DFT results

formula	symmetry	method	result
V6BC3	P21/m	r2SCAN meta-GGA	Im ε_inter at ħω = 3 eV 17; Im ε_inter at ħω = 5 eV 12
trigonal YMg3Al8	P3m1	r2SCAN meta-GGA	elastic tensor component C11 116 GPa; elastic tensor component C12 50.8 GPa; elastic tensor component C13 50.6 GPa; elastic tensor component C33 121 GPa; elastic tensor component C44 34.8 GPa; elastic tensor component C14 4.2 GPa